First-principles data

When IrK₂Br₆ [Fm3̄m] is calculated with GGA-PBEsol, the cell volume V is 1048 Å³ and the number of atoms in the cell is 36.
We ran r²SCAN on ZnPdLaCa [F4̄3m] and found that its cell volume V (16 atoms) is 387.1 Å³.
We ran r²SCAN on Pd2Pt3Zn4 [P-3m1] and found that its cell volume V (Z = 1) is 128.2 Å³.
We ran r²SCAN on Ta5GeB2 [I4/mcm] and found that its cell volume V is 453.4 Å³ and its number of formula units Z is 4.
We ran r2SCAN+rVV10 on InSBr [P3m1] and found that its cell volume V (3 atoms) is 78.38 Å³ and its volume per atom is 26.13 Å³.
When GeMoO₂ [P2/c] is calculated with r2SCAN+U, the cell volume V is 108.2 Å³ and the number of formula units Z is 2.
When SnCu₅ [C2] is calculated with r²SCAN, the cell volume V is 157.6 Å³ and the number of atoms in the cell is 12.
We ran r²SCAN on WBe2C2 [P-3m1] and found that its cell volume V is 40.95 Å³ and its number of formula units Z is 1.
We ran r²SCAN on Mo₂Zn₃N₄ [R3̄m] and found that its cell volume V (hexagonal axes) is 305.6 Å³ and its number of atoms in the cell is 27.
When LaTe₂S [Cmcm] is calculated with r2SCAN+rVV10, the cell volume V (16 atoms) is 459.0 Å³.
When CuPd₂Pt [P4/mmm] is calculated with LDA, the cell volume V (4 atoms) is 54.25 Å³ and the volume per atom is 13.56 Å³.
We ran r²SCAN on SrCaAu2Si2 [P-6m2] and found that its cell volume V is 130.0 Å³, its number of formula units Z is 1 and its volume per atom is 21.66 Å³.